Calculated properties

At the DFT-r2SCAN level, orthorhombic RhPdB (space group Fdd2) shows an E$_{form}$ of -0.35 eV/atom.

At the r2SCAN+U level, Ca6Mn5TiO18 (space group P21/c) shows an E$_{form}$ of -2.70 eV/atom.